{"compound": "AgAu₅Ga", "space_group": "P4/mmm, tetragonal", "method": "r2SCAN meta-GGA", "cell volume V [Å³]": 125.9, "number of atoms in the cell": 7, "volume per atom [Å³]": 17.99}
{"compound": "B2 WMo", "space_group": "Pm3̄m, cubic", "method": "DFT-LDA", "cell volume V [Å³]": 30.49, "number of formula units Z": 1}
{"compound": "InAl2BP4", "space_group": "Imm2", "method": "r2SCAN meta-GGA", "cell volume V [Å³]": 315.8, "number of formula units Z": 2}
{"compound": "Sr₂RuNbO₆", "space_group": "P4/mmm, tetragonal", "method": "MACE-MPA-0 (machine-learned potential)", "cell volume V [Å³]": 133.3, "number of atoms in the cell": 10}